A rhodium monovacancy (V_{Rh}) in trigonal FRhS (P3m1, #156) was studied in hybrid DFT (HSE06) (remark: further charges may be stable), where its transition level ε(0/−1) measured from the VBM equals 0.96 eV, its transition level ε(0/−1) measured down from the CBM equals 1.09 eV, its transition level ε(−1/−2) measured from the VBM equals 2.02 eV and its transition level ε(−1/−2) measured down from the CBM equals 0.02 eV.

Within hybrid DFT (HSE06), antisite calcium on the bismuth sublattice (Ca_{Bi}) in orthorhombic BiCa₂O₆V (Cmc2₁, #36) (remark: further charges may be stable) is found to have a transition level ε(+2/+1) measured from the VBM of 0.10 eV, a transition level ε(+2/+1) measured down from the CBM of 4.10 eV, a transition level ε(+1/−1) measured from the VBM of 0.67 eV and a transition level ε(+1/−1) measured down from the CBM of 3.54 eV.

A magnesium monovacancy (V_{Mg}) in monoclinic MgPS₂Se (C2/m, #12) was studied in r²SCAN+rVV10 with HSE06 band edges (remark: further charges may be stable), where its transition level ε(−1/−2) measured from the VBM equals 1.22 eV and its transition level ε(−1/−2) measured down from the CBM equals 2.23 eV.

Interstitial oxygen (Oᵢ) in trigonal CsO₁₂Se₂Ta₃ (P3̄m1, #164) was studied in r²SCAN with HSE06 band edges (remark: further charges may be stable), where its transition level ε(+2/+1) measured from the VBM equals 1.51 eV, its transition level ε(+2/+1) measured down from the CBM equals 2.63 eV, its transition level ε(+1/0) measured from the VBM equals 1.56 eV, its transition level ε(+1/0) measured down from the CBM equals 2.58 eV, its transition level ε(0/−2) measured from the VBM equals 2.36 eV and its transition level ε(0/−2) measured down from the CBM equals 1.79 eV.

Within DD-RSH-CAM, an oxygen monovacancy (V_{O}) in 3R-CuGaO₂ (remark: further charges may be stable) is found to have a transition level ε(+2/+1) measured from the VBM of 0.68 eV, a transition level ε(+2/+1) measured down from the CBM of 2.50 eV, a transition level ε(+1/0) measured from the VBM of 1.34 eV and a transition level ε(+1/0) measured down from the CBM of 1.83 eV.

Within DFT (r2SCAN), O on N's site next to a vacancy of Si in Si2N2O (Cmc21) (remark: O_N–v_Si(-3) may not be converged; O_N–v_Si can rearrange into a lower defect) is found to have a transition level ε(−2/−3) measured from the VBM of 2.80 eV.

Within PBE0, the carbon-germanium pair (C_{N}–Ge_{Al}) in AlN is found to have a transition level ε(+1/0) measured from the VBM of 1.26 eV and a transition level ε(0/−2) measured from the VBM of 5.79 eV.

Within r²SCAN+rVV10 with HSE06 band edges, a selenium monovacancy (V_{Se}) in triclinic ordered GeSe₀.₇₅S₀.₂₅ (P1̄, #2) (2i position, fractional coordinates 0.3, 0.3, 0.35) (remark: further charges may be stable) is found to have a transition level ε(+2/0) measured from the VBM of 0.46 eV, a transition level ε(+2/0) measured down from the CBM of 0.99 eV, a transition level ε(0/−1) measured from the VBM of 0.81 eV, a transition level ε(0/−1) measured down from the CBM of 0.64 eV, a transition level ε(−1/−2) measured from the VBM of 0.90 eV and a transition level ε(−1/−2) measured down from the CBM of 0.56 eV.

Within hybrid DFT (HSE06), nitrogen substituting for oxygen (N_{O}) in monoclinic SrSn₂Cl₆·5H₂O (C2/c, #15) (8f site at (0.18, 0.07, 0.32)) is found to have a transition level ε(+1/−1) measured from the VBM of 1.72 eV and a transition level ε(+1/−1) measured down from the CBM of 3.11 eV.

Within DD-RSH-CAM, O vacancy in Sr3Ta6Si4O26 (P-62m) (site 3f at 0.78 0 0) (remark: further charges may be stable) is found to have a transition level ε(+2/+1) measured from the VBM of 5.52 eV, a transition level ε(+2/+1) measured down from the CBM of 0.85 eV, a transition level ε(+1/0) measured from the VBM of 5.88 eV and a transition level ε(+1/0) measured down from the CBM of 0.49 eV.

Within r²SCAN with HSE06 band edges, iron substituting for yttrium (Fe_{Y}) in pyrochlore Ge₂O₇Y₂ (Fd3̄m, #227) is found to have a transition level ε(+2/+1) measured from the VBM of 0.67 eV, a transition level ε(+2/+1) measured down from the CBM of 4.52 eV, a transition level ε(+1/0) measured down from the CBM of 4.38 eV, a transition level ε(0/−1) measured from the VBM of 3.28 eV and a transition level ε(0/−1) measured down from the CBM of 1.91 eV.

Interstitial yttrium (Yᵢ) in orthorhombic S₄Y₂Zn (Pnma, #62) was studied in r²SCAN with HSE06 band edges (remark: further charges may be stable), where its transition level ε(+3/+2) measured from the VBM equals 2.10 eV, its transition level ε(+3/+2) measured down from the CBM equals 1.28 eV, its transition level ε(+2/+1) measured from the VBM equals 2.59 eV and its transition level ε(+2/+1) measured down from the CBM equals 0.80 eV.

A hydrogen interstitial (Hᵢ) in tetragonal ordered Ba₀.₅Ca₀.₅Te₂ (P4/nbm, #125) was studied in hybrid DFT (HSE06), where its transition level ε(+1/−1) measured from the VBM equals 0.19 eV and its transition level ε(+1/−1) measured down from the CBM equals 0.66 eV.

Within hybrid DFT (HSE06), magnesium substituting for gallium (Mg_{Ga}) in tetragonal AgGaSe₄Zn₂ (I4̄2m, #121) (remark: further charges may be stable) is found to have a transition level ε(0/−1) measured from the VBM of 0.06 eV and a transition level ε(0/−1) measured down from the CBM of 1.77 eV.

Within DD-RSH-CAM, antisite zinc on the sulfur sublattice (Zn_{S}) in tetragonal ordered Mg₀.₅Zn₀.₅S (P4̄m2, #115) is found to have a transition level ε(+4/+3) measured from the VBM of 0.97 eV, a transition level ε(+4/+3) measured down from the CBM of 3.75 eV, a transition level ε(+3/+2) measured from the VBM of 0.98 eV, a transition level ε(+3/+2) measured down from the CBM of 3.73 eV, a transition level ε(+2/+1) measured from the VBM of 2.89 eV and a transition level ε(+2/+1) measured down from the CBM of 1.82 eV.

Within DD-RSH-CAM, an oxygen monovacancy (V_{O}) in monoclinic Ba₂O₅Y₂ (C2/m, #12) (crystallographic site 2a located at 0, 0, 0) (remark: further charges may be stable) is found to have a transition level ε(+2/+1) measured from the VBM of 3.72 eV, a transition level ε(+2/+1) measured down from the CBM of 1.99 eV, a transition level ε(+1/0) measured from the VBM of 4.73 eV and a transition level ε(+1/0) measured down from the CBM of 0.98 eV.

Within r²SCAN with HSE06 band edges, antisite sulfur on the cadmium sublattice (S_{Cd}) in zinc blende CdS (remark: further charges may be stable) is found to have a transition level ε(+2/+1) measured from the VBM of 0.24 eV, a transition level ε(+2/+1) measured down from the CBM of 1.87 eV, a transition level ε(+1/0) measured from the VBM of 0.83 eV and a transition level ε(+1/0) measured down from the CBM of 1.27 eV.

Antisite arsenic on the aluminum sublattice (As_{Al}) in tetragonal ordered AlSb₀.₅As₀.₅ (I4̄2d, #122) was studied in hybrid DFT (HSE06), where its transition level ε(+2/+1) measured from the VBM equals 0.38 eV, its transition level ε(+2/+1) measured down from the CBM equals 1.45 eV, its transition level ε(+1/0) measured from the VBM equals 0.81 eV and its transition level ε(+1/0) measured down from the CBM equals 1.02 eV.

Within hybrid DFT (HSE06), a sulfur monovacancy (V_{S}) in monoclinic BaGeS₄Sr (P2₁/m, #11) (Wyckoff 4f, x = 0.5, y = 0.01, z = 0.25) (remark: further charges may be stable; By its imaginary polar vibration the perfect crystal would distort at 0 K, and these numbers are for the undistorted form) is found to have a transition level ε(+2/0) measured from the VBM of 1.31 eV and a transition level ε(+2/0) measured down from the CBM of 2.23 eV.

Within hybrid DFT (HSE06), a fluorine interstitial (Fᵢ) in amorphous La₀.₂Al₀.₂O₀.₆ (mean value for the sites sampled) (remark: this method failed its lab check; a learned potential made the glass; the carrier often lies away from the defect) is found to have a transition level ε(0/−1) measured from the VBM of 1.15 eV and a transition level ε(0/−1) measured down from the CBM of 4.12 eV.

Within hybrid DFT (HSE06), tungsten substituting for tin (W_{Sn}) in amorphous Sn₀.₃₃₃₃O₀.₆₆₆₇ (mean value for the sites sampled) (remark: this method failed its lab check; a learned potential made the glass; only 1 of 6 sites gave a value) is found to have a transition level ε(0/−1) measured from the VBM of 3.47 eV, a transition level ε(0/−1) measured down from the CBM of -1.09 eV, a transition level ε(+2/0) measured from the VBM of 2.75 eV and a transition level ε(+2/0) measured down from the CBM of -0.38 eV.

Silicon substituting for boron (Si_{B}) in monoclinic B₄BaBi₂O₁₀ (P2₁/c, #14) (Wyck. 4e, frac. coords [0.22, 0.58, 0.33]) was studied in r²SCAN with HSE06 band edges, where its transition level ε(+1/0) measured from the VBM equals 3.54 eV and its transition level ε(+1/0) measured down from the CBM equals 1.16 eV.

A calcium monovacancy (V_{Ca}) in anti-Ruddlesden–Popper Bi₂Ca₄O (4c (0, 0.5, 0)) was studied in hybrid DFT (HSE06), where its transition level ε(0/−1) measured from the VBM equals 0.00 eV, its transition level ε(0/−1) measured down from the CBM equals 1.43 eV, its transition level ε(−1/−2) measured from the VBM equals 0.03 eV and its transition level ε(−1/−2) measured down from the CBM equals 1.39 eV.

Within DFT (r2SCAN), the aluminum-fluorine pair (Al_{Zr}–F_{O}) in ordered Hf₀.₅Zr₀.₅O₂ (Pc, #7) (ordered arrangement of the alloy atoms) is found to have a transition level ε(+1/0) measured from the VBM of 0.01 eV, a transition level ε(0/−1) measured from the VBM of 4.55 eV and a transition level ε(−1/−2) measured from the VBM of 4.65 eV.

Si on V's site in V2O3(SeO3)2 (P21/c) (site 4e at 0.04 0.17 0.43) was studied in hybrid DFT (HSE06) (remark: further charges may be stable), where its transition level ε(+1/−1) measured from the VBM equals 1.40 eV and its transition level ε(+1/−1) measured down from the CBM equals 1.90 eV.

Within hybrid DFT (HSE06), a copper interstitial (Cuᵢ) in hexagonal HLaPo (P6̄m2, #187) is found to have a transition level ε(+1/0) measured from the VBM of 2.22 eV and a transition level ε(+1/0) measured down from the CBM of 0.02 eV.

Cu on Zn's site next to Ga on Zn's site in wurtzite ZnO (P63mc) was studied in PBE0, where its transition level ε(+1/0) measured from the VBM equals 2.66 eV.

Within hybrid DFT (HSE06), a hydrogen interstitial (Hᵢ) in rhombohedral Al₂BaO₇Sb₂ (R32, #155) (remark: further charges may be stable) is found to have a transition level ε(+1/−1) measured from the VBM of 3.27 eV and a transition level ε(+1/−1) measured down from the CBM of 1.17 eV.

Interstitial H in K2Si2O5 (Cc) was studied in r²SCAN with HSE06 band edges, where its transition level ε(+1/0) measured from the VBM equals 4.04 eV and its transition level ε(+1/0) measured down from the CBM equals 2.12 eV.

Within hybrid DFT (HSE06), magnesium substituting for gallium (Mg_{Ga}) in rhombohedral ordered Ga₀.₅Al₀.₅F₃ (R3̄, #148) (remark: further charges may be stable) is found to have a transition level ε(0/−1) measured from the VBM of 1.23 eV and a transition level ε(0/−1) measured down from the CBM of 7.69 eV.

Within r²SCAN with HSE06 band edges, a copper monovacancy (V_{Cu}) in orthorhombic CuKSe₃Zr (Cmcm, #63) is found to have a transition level ε(0/−1) measured from the VBM of 0.00 eV and a transition level ε(0/−1) measured down from the CBM of 1.01 eV.

A sulfur monovacancy (V_{S}) in monoclinic Bi₂MgS₄ (C2/m, #12) (4i position, fractional coordinates 0.17, 0, 0.68) was studied in r²SCAN with HSE06 band edges (remark: further charges may be stable), where its transition level ε(+2/0) measured from the VBM equals 1.31 eV and its transition level ε(+2/0) measured down from the CBM equals 1.02 eV.